* InZn5 in P4/mmm, no. 123: PET-OMAD-S (machine-learned potential) unit cell volume 96.53 Å³, number of atoms in the cell 6
* Be2CdHgS4 in I-42m, no. 121: DFT (PBEsol) unit cell volume (16 atoms) 304.1 Å³, volume per atom 19.01 Å³
* BaH3NaPd in P63/mmc, no. 194: r2SCAN meta-GGA unit cell volume 193.0 Å³, number of atoms in the cell 12
* Au6Ga3Sr2 in R-3c, no. 167: r2SCAN meta-GGA unit cell volume (hexagonal axes) 1366 Å³, number of atoms in the cell 66
* YNbO4 (yttrium niobate) in P21, no. 4: DFT (PBE) unit cell volume 146.2 Å³, number of formula units Z 2, volume per atom 12.19 Å³
* PtSc6Se2 in P-62m, no. 189: HSEsol unit cell volume (Z = 1) 176.6 Å³, volume per atom 19.63 Å³
* In5PAs2Sb2 in Cm: DFT (PBEsol) unit cell volume 600.5 Å³, number of atoms in the cell 20
* C18SbSi17Ta36 in P-6m2, no. 187: r2SCAN meta-GGA unit cell volume (72 atoms) 996.5 Å³, volume per atom 13.84 Å³
* Mo3N4Ti in Pm-3m, no. 221: DFT (PBE) unit cell volume 81.07 Å³, number of formula units Z 1
* CuPt in P4mm, no. 99: PET-OMat-S (machine-learned potential) unit cell volume 82.58 Å³, number of atoms in the cell 6
* Nb3Sb4TiW in Cm, no. 8: DFT (PBE) unit cell volume 379.4 Å³, number of atoms in the cell 18
* F6GePd in R-3, no. 148: r2SCAN meta-GGA unit cell volume (hexagonal axes) 299.5 Å³, number of formula units Z 3